First-principles data

| formula | space group | theory | result |
|---|---|---|---|
| C15 ZrZn2 | Fd-3m | r²SCAN | volume of the conventional unit cell 396.4 Å³; number of formula units Z 8 |
| MgAgInAl | Cm | LDA | volume of the unit cell (8 atoms) 162.1 Å³ |
| Cs3SbO4 | Pmmn | r²SCAN+rVV10 | cell volume V 393.1 Å³; number of formula units Z 2 |
| GaGeS3 | R-3 | r²SCAN+rVV10 | unit cell volume (hexagonal axes) 606.6 Å³; number of atoms in the cell 30 |
| KNi12B6 | R-3m | r²SCAN | volume of the unit cell (hexagonal axes) 577.4 Å³; number of atoms in the cell 57 |
| MnNiIn | P6_3/mmc | r²SCAN | unit cell volume 92.04 Å³; number of atoms in the cell 6 |
| HfZrSe4 | C2/m | PBE+D3(BJ) | cell volume V (12 atoms) 290.9 Å³ |
| Ca3W2N6 | I4/mmm | PET-OMat-S (machine-learned potential) | conventional cell volume 302.7 Å³; number of atoms in the cell 22 |
| LiHf2Ir5B2 | P4/mbm | GGA-PBE | volume of the conventional unit cell 269.4 Å³; number of atoms in the cell 20 |
| LiMg2OsH5 | P4/nmm | r²SCAN | volume of the unit cell 157.0 Å³; number of atoms in the cell 18 |
| CdGaI3 | R-3 | r²SCAN+rVV10 | volume of the conventional unit cell (hexagonal axes, Z = 6) 1096 Å³; volume per atom 36.52 Å³ |
| cubic perovskite BaTiO3 | - | MS2 | unit cell volume 63.40 Å³; number of atoms in the cell 5 |
| GaB3N3P | P3m1 | r²SCAN+D3(BJ) | conventional cell volume (Z = 1) 104.7 Å³ |
| CsCu2Cl3 | Cmcm | rev-vdW-DF2 | cell volume V (24 atoms) 619.8 Å³ |
| CaMgS2 | P4/mmm | r²SCAN | unit cell volume (Z = 1) 82.36 Å³ |
| NaLuO2 | R-3m | r²SCANh | unit-cell volume (hexagonal axes, Z = 3) 156.4 Å³; volume per atom 13.03 Å³ |